Computed values

compound & space group & method & result \\
\hline
C36H30As2N2O4Pd & P-1 & r2SCAN+rVV10 & electrons per atom (filled shells, N 2p) 2.5; band centre from the valence band top (filled shells, N 2p) -7.20 eV; electrons per atom (filled shells, H 1s) 0.7; band centre from the valence band top (filled shells, H 1s) -5.49 eV; electrons per atom (filled shells, Pd 4d) 9.0; band centre from the valence band top (filled shells, Pd 4d) -1.82 eV \\
Hf2Zr4In3N3 & C2/c & r2SCAN meta-GGA & mean Bader charge (Hf) 1.50 e; mean Bader charge (Zr) 1.46 e; mean Bader charge (In) -0.95 e; mean Bader charge (N) -2.00 e \\
VOCl & Pmmn & r2SCAN meta-GGA & barrier to sliding 1.49 meV/Å²; barrier to sliding, at the harder gap if there are two 1.49 meV/Å² \\
thallium manganese chloride (Tl6MnCl8) & Fm-3m & r2SCAN+U+rVV10 & energy above hull 55 meV/atom; density 5.25 g/cm³; formation energy with spin-orbit coupling -1.139 eV/atom \\